Q: What does HSE06 give for C4H7BrINTe2 in Cc (+2% uniaxial strain along [001], other dimensions held)?
A: The energy relative to the unstrained cell is 0.169 meV/atom and the uniaxial stress, positive in tension is 0.119 GPa.

Task: estimate the MACE-MPA-0 (machine-learned potential) result for rhombohedral WY₆O₁₂ in R3̄ (+2% uniaxial strain along [0001]).
Answer: energy relative to the unstrained cell 3.229 meV/atom and uniaxial stress, positive in tension 3.598 GPa

Task: estimate the r²SCAN result for orthorhombic ordered Sc₀.₂₅Ga₀.₂₅Al₀.₅N in Pmm2 (+4.5% biaxial strain in the (001) plane).
Answer: energy relative to the unstrained cell 26.97 meV/atom and mean in-plane stress, positive in tension 7.722 GPa

Task: estimate the MACE-MPA-0+D3(BJ) (machine-learned potential) result for rhombohedral Sb₂Se₂Te in R3̄m (+4.5% shear strain between [11-20] and [0001]).
Answer: energy relative to the unstrained cell 4.354 meV/atom and shear stress 1.079 GPa

Q: What does EAM (force field) give for tetragonal AgCo₄Ti₅ in P4/mmm (+1% uniaxial strain along [110]) (remark: doubtful: it relaxed to a cell whose proportions differ from the given one's by over 8%)?
A: The energy relative to the unstrained cell is 0.273 meV/atom and the uniaxial stress, positive in tension is 0.580 GPa.

Task: estimate the PET-OMat-S (machine-learned potential) result for Ti3Pt2NiSi3 in P3m1 (+2% uniaxial strain along [11-20]).
Answer: energy relative to the unstrained cell 3.997 meV/atom and uniaxial stress, positive in tension 3.974 GPa

Q: What does r2SCAN+rVV10 give for rhombohedral Bi₂Te₃ (-1.5% uniaxial strain along [11-20])?
A: The energy relative to the unstrained cell is 1.275 meV/atom and the uniaxial stress, positive in tension is -0.783 GPa.

Q: What does rMS-RPBEl give for orthorhombic GaIn₅Sb₆ in C222 (+2% biaxial strain in the (010) plane)?
A: The energy relative to the unstrained cell is 4.881 meV/atom and the mean in-plane stress, positive in tension is 1.184 GPa.

Task: estimate the r²SCAN result for orthorhombic PbSi₄C in Imm2 (-3.6% uniaxial strain along [010], other dimensions held) (remark: doubtful).
Answer: energy relative to the unstrained cell 14.42 meV/atom

Task: estimate the PBEsol result for MgSnP2 in I-42d (+3.6% uniaxial strain along [110]).
Answer: energy relative to the unstrained cell 6.265 meV/atom and uniaxial stress, positive in tension 2.220 GPa

Task: estimate the PET-OMat-S (machine-learned potential) result for rhombohedral NbHfC₂ in R3̄m (+2% biaxial strain in the (11-20) plane).
Answer: energy relative to the unstrained cell 15.19 meV/atom and mean in-plane stress, positive in tension 9.984 GPa

Q: What does SevenNet-l3i5 (machine-learned potential) give for Na4LiI5 in R-3m (+2% biaxial strain in the (11-20) plane, other dimensions held)?
A: The energy relative to the unstrained cell is 2.903 meV/atom and the mean in-plane stress, positive in tension is 0.665 GPa.